First-principles data

Task: estimate the r²SCAN result for Al₃Fe₄Mo (P4/mmm).
Answer: volume 12.8 Å³/atom

Q: What does r²SCAN give for Gd₄Ba₃O₉ (R3)?
A: The hole mass (in the ab plane) is 7.8 m_e and the hole mass (along c) is 3.8 m_e.